{"compound": "La₂NiAg", "space_group": "R3m", "method": "vdW-DF", "E_form [eV atom⁻¹]": -0.23}
{"compound": "HfZrCu₂Ga₂", "space_group": "P6̄m2", "system": "P-6m2 order with 75% unlike pairs", "method": "GGA-PBEsol", "E_form [eV atom⁻¹]": -0.46}
{"compound": "WTiC2", "space_group": "P-6", "method": "MS-PBEl", "E_form [eV atom⁻¹]": 0.08}
{"compound": "Cd₂SnAs₄", "space_group": "Pnma", "method": "r²SCAN", "E_form [eV atom⁻¹]": -0.16}
{"compound": "NaCl-type LaO", "method": "r²SCAN", "E_form [eV atom⁻¹]": -3.06}
{"compound": "Ca₂Cu₃Mn₃Tc₈O₂₄", "space_group": "Pm3̄", "method": "HSE", "E_form [eV atom⁻¹]": -1.67}
{"compound": "LuAg₃Te₃", "space_group": "P3̄1m", "method": "r2SCAN+rVV10", "E_form [eV atom⁻¹]": -0.57}
{"compound": "LaCo₃CuC", "space_group": "P6/mmm", "method": "r²SCAN", "E_form [eV atom⁻¹]": -0.03}
{"compound": "TbGaI", "space_group": "P3̄m1", "method": "optB86b-vdW", "E_form [eV atom⁻¹]": -1.08}
{"compound": "ScHfAl₄", "space_group": "F4̄3m", "method": "GGA-PBEsol", "E_form [eV atom⁻¹]": -0.47}
{"compound": "Ti2AgC", "space_group": "P-3m1", "method": "r²SCAN", "E_form [eV atom⁻¹]": -0.54}
{"compound": "epsilon-FeSi", "space_group": "P2₁3", "experiment": "formation enthalpy = -19.2 kcal/mol (FeSi type)", "method": "AM05", "E_form [eV atom⁻¹]": -0.68}